DFT results

Crystal  Symmetry  Theory  Result
NbI3  C2/m  r2SCAN+rVV10  unit cell volume (16 atoms) 581.6 Å³
manganese aluminum boride MAB phase  -  PBEsol  volume of the unit cell 88.29 Å³; number of atoms in the cell 10